{"formula": "rhombohedral Cs3(B12H12)Cl", "sg": "R-3m, rhombohedral", "xc": "r²SCAN", "vibrational entropy (50 K) [J/(mol K)]": 76, "vibrational entropy (100 K) [J/(mol K)]": 160, "vibrational entropy (200 K) [J/(mol K)]": 269, "vibrational entropy (298 K) [J/(mol K)]": 367, "vibrational entropy (600 K) [J/(mol K)]": 644, "vibrational entropy (1000 K) [J/(mol K)]": 918}
{"formula": "triclinic BiZn2VO6", "sg": "P-1, triclinic", "xc": "r²SCAN", "vibrational entropy (50 K) [J/(mol K)]": 22, "vibrational entropy (100 K) [J/(mol K)]": 70, "vibrational entropy (200 K) [J/(mol K)]": 160, "vibrational entropy (298 K) [J/(mol K)]": 231, "vibrational entropy (600 K) [J/(mol K)]": 381, "vibrational entropy (1000 K) [J/(mol K)]": 503}
{"formula": "rhombohedral bismuth nickelate (BiNiO3)", "sg": "R3, rhombohedral", "xc": "r2SCAN+U", "vibrational entropy (50 K) [J/(mol K)]": 9.0, "vibrational entropy (100 K) [J/(mol K)]": 30.0, "vibrational entropy (200 K) [J/(mol K)]": 74.5, "vibrational entropy (298 K) [J/(mol K)]": 112.5, "vibrational entropy (600 K) [J/(mol K)]": 190.5, "vibrational entropy (1000 K) [J/(mol K)]": 252.0}
{"formula": "cubic Co2FeGa", "sg": "Fm-3m, cubic", "xc": "r²SCAN", "vibrational entropy (50 K) [J/(mol K)]": 3.6, "vibrational entropy (100 K) [J/(mol K)]": 23.2, "vibrational entropy (200 K) [J/(mol K)]": 69.2, "vibrational entropy (298 K) [J/(mol K)]": 103.6, "vibrational entropy (600 K) [J/(mol K)]": 170.0, "vibrational entropy (1000 K) [J/(mol K)]": 220.0}